Simulation summary

r2SCAN with HSE06's shift predicts that glassy Te0.4Se0.34Ge0.26 (remark: a learned potential made the glass) has a refractive index at 1550 nm of 3.153.
DFT-r2SCAN predicts that Ho5Au2Sb (space group I4/mcm) has an average volume of holmium atoms by Bader partitioning of 19.6 Å^3, an average volume of gold atoms by Bader partitioning of 33.0 Å^3 and an average volume of antimony atoms by Bader partitioning of 40.9 Å^3.